Simulation summary

Crystal	Space group	Method	Remark	Result
orthorhombic Ir$_2$Se$_2$IBr	#26	r²SCAN	-	total magnetic moment 0.00 μB/formula unit
monoclinic Zn$_2$MnTa$_2$O$_8$	#15	r2SCAN+U	-	magnetic moment per formula unit 0.00 μB
monoclinic Tl$_2$CoVCl$_6$	#7	r2SCAN+U+rVV10	-	total magnetic moment per formula unit 0.00 μB
RaPoO3	I4/mcm	r2SCAN+rVV10	-	magnetic moment 0.00 μB/formula unit
orthorhombic Pt$_4$V$_2$Nb$_2$O$_{13}$	#44	PBE+U	another spin order may be lower	net magnetic moment 0.76 μB/formula unit
monoclinic AuScTe$_3$	#12	r2SCAN+rVV10	-	total magnetic moment 0.00 μB/formula unit
tetragonal Ba$_3$NiO$_4$F	#140	PBE+U	-	net moment per formula unit 0.00 μB
tetragonal CaNi$_{10}$Zn$_{19}$	#83	r²SCAN	-	net magnetic moment 0.00 μB per formula unit
InPu2F8	Cm	r²SCAN	-	total spin moment per formula unit 9.00 μB
rhombohedral Mg$_4$V$_3$O$_7$	#148	r2SCAN+U	-	magnetic moment 0.00 μB per formula unit
Fe2Co2Al	R-3m	GGA-PBEsol	-	magnetic moment per formula unit 7.45 μB
MnP-type iron arsenide	-	r2SCAN+rVV10	-	net magnetic moment 0.00 μB per formula unit
hexagonal EuCo$_3$Al$_2$	#191	PBE+U	another spin order may be lower	total magnetic moment 5.08 μB/formula unit
Bi2InTe3	P2/m	r2SCAN+rVV10	-	magnetic moment 0.00 μB/formula unit
tetragonal Ba$_2$H	#115	r2SCAN+rVV10	-	total magnetic moment 0.00 μB per formula unit
orthorhombic Hf$_4$Nb$_8$TlSi$_{12}$Sb$_8$Te$_4$	#65	r2SCAN+rVV10	-	total magnetic moment per formula unit 0.00 μB
Ca2CuZn2P3	P63/mmc	r²SCAN	-	magnetic moment 0.00 μB per formula unit
monoclinic Hf$_4$BN$_2$	#12	r²SCAN	-	total magnetic moment per formula unit 0.00 μB
Ni2SnRuO6	P-1, no. 2	r2SCAN+U+rVV10	the magnetic order is undecided	magnetic moment 0.00 μB/formula unit
monoclinic GaSn$_2$O$_3$(BO$_3$)	#7	r2SCAN+rVV10	-	magnetic moment 0.00 μB per formula unit
cubic CaFe$_4$Au$_3$O$_{12}$	#204	r2SCAN+U	-	net moment 0.00 μB/formula unit
orthorhombic rhodium phosphate	#63	r²SCAN	-	total spin moment per formula unit 0.00 μB
orthorhombic Ba$_2$Lu$_2$S$_5$	#36	r2SCAN+rVV10	-	magnetic moment per formula unit 0.00 μB
Ni2CuH3	I4/mmm	r²SCAN	-	magnetic moment 0.00 μB/formula unit